Simulation summary

With r²SCAN, we obtain for CrLaO6Y [P2/c] a total spin moment of 0.00 μB/formula unit.
Calculations on Au2Mn [I4/mmm] with r2SCAN+SOC yield a total magnetic moment of 4.17 μB/formula unit.
With GGA-PBE, we obtain for CuLiMnS2 [P21/m] a net magnetic moment of 0.00 μB per formula unit.
With optPBE-vdW, we obtain for MgO4V2 [Cmcm] (remark: not the ground state) a total spin moment of 3.19 μB per formula unit.